cubic spinel zinc germanate
functional: MACE-MPA-0 (machine-learned potential)
unit cell volume: 607.9 Å³
number of formula units Z: 8
volume per atom: 10.85 Å³

K3TaV2O9 [P4/mmm, No. 123]
functional: PBEsol
unit cell volume: 173.2 Å³
number of atoms in the cell: 15
volume per atom: 11.55 Å³

Rh3Cu2In [P4/mmm, No. 123]
functional: r2SCAN+D3(BJ)
unit cell volume: 82.57 Å³
number of formula units Z: 1

Ni2GaS3 [Cc]
functional: r2SCAN
unit cell volume (24 atoms): 424.8 Å³